crystal & space group & functional & remark & result \\
\hline
TbCrTeO$_{6}$ & P$\bar{3}$1c & r²SCAN+U & 4f levels left out & convex hull distance ΔE$_{hull}$ 0.0 meV/atom; density 6.48 g/cm3; total magnetic moment μ$_{tot}$ excluding 4f electrons 0.00 μB per formula unit; formation energy E$_{f}$ calculated with spin–orbit coupling (SOC) -2.404 eV per atom \\
GaSn$_{4}$Sb$_{5}$ & R3m & r²SCAN+rVV10 & - & convex hull distance ΔE$_{hull}$ 125 meV/atom; E$_{coh}$ 3.02 eV per atom; density 5.10 g/cm3; formation energy E$_{f}$ calculated with spin–orbit coupling (SOC) 0.075 eV per atom \\
TlTaBr$_{6}$ & C2/c & r²SCAN+rVV10 & - & convex hull distance ΔE$_{hull}$ 0.0 meV/atom; E$_{coh}$ 3.50 eV per atom; density 5.57 g/cm3; formation energy E$_{f}$ calculated with spin–orbit coupling (SOC) -1.025 eV per atom \\
Ba2AcIrO6 & C2/m & DFT (r2SCAN) & - & convex hull distance ΔE$_{hull}$ 4 meV/atom; E$_{coh}$ 5.65 eV per atom; density 8.01 g/cm3; formation energy E$_{f}$ calculated with spin–orbit coupling (SOC) -2.492 eV per atom \\